trigonal ZrAs2O6F2 [P-3m1] / r²SCAN+D3(BJ) / volume of the conventional unit cell (Z = 1) 162.8 Å³ / volume per atom 14.80 Å³
HoGaBr6 [P-1] / r²SCAN+rVV10 / volume of the conventional unit cell (Z = 2) 517.6 Å³
triclinic TaW4Mo [P-1] / PBEsol / volume of the conventional unit cell 95.35 Å³ / number of formula units Z 1 / volume per atom 15.89 Å³
cubic NbNiCo4 [F-43m] / PET-OMat-S (machine-learned potential) / volume of the conventional unit cell (24 atoms) 288.8 Å³